Simulation summary

We ran r2SCAN on tetragonal SrPdGe (I4_1md, #109) and found that its reflectance (λ = 450 nm) is 48 %, its reflectance (λ = 550 nm) is 51 %, its reflectance (λ = 633 nm) is 50 % and its reflectance (λ = 650 nm) is 49 %.
We ran r2SCAN on hexagonal Cu6GaSn (P-6m2, #187) and found that its reflectance (λ = 450 nm) is 53 %, its reflectance (λ = 550 nm) is 48 %, its reflectance (λ = 633 nm) is 49 % and its reflectance (λ = 650 nm) is 62 %.